Calculated properties

Q: What does r2SCAN+rVV10 give for AuAsSe (space group P2₁/c)?
A: The mean Bader charge (Au) is -0.07 e, the mean Bader charge (As) is 0.37 e and the mean Bader charge (Se) is -0.30 e.

Task: estimate the AM05 result for CoIr₃Pt₈ (space group C2/m) (remark: doubtful: it includes the strain energy of another functional's geometry).
Answer: energy of mixing from IrPt2 and CoPt2 in the Immm structure -8.150 meV/atom

Q: What does r2SCAN+rVV10 give for BaMnBiF (space group P4/nmm)?
A: The isochoric specific heat at 298 K is 0.228 J/(g K).

Task: estimate the r²SCAN result for CuMg₇O₈ (space group P4/mmm).
Answer: magnetisation 0.078 T and spin polarisation at Fermi level -83 %

Q: What does r²SCAN give for Ti₂HfIr₂CoAl₂ (space group P-4m2)?
A: The elastic constant C33 is 210.4 GPa, the elastic constant C44 is 116.7 GPa, the Poisson's ratio (Hill average) is 0.323, the longitudinal speed of sound in a polycrystal is 5.189 km/s, the transverse speed of sound in a polycrystal is 2.653 km/s and the elastic Debye temperature is 360.3 K.

Q: What does r²SCAN give for ZrNbCo2 (space group P21/m)?
A: The states at the Fermi level per eV per atom of its element (Zr 4d) is 0.68, the states at the Fermi level per eV per atom of its element (Nb 4d) is 0.65 and the states at the Fermi level per eV per atom of its element (Co 3d) is 0.44.

Q: What does r2SCAN+rVV10 give for N4I (space group Pna21)?
A: The states at the Fermi level is 0.049 per eV per atom.

Task: estimate the optB86b-vdW result for K₃SmAs₂S₈ (space group C2/c).
Answer: energy of formation -1.0 eV/atom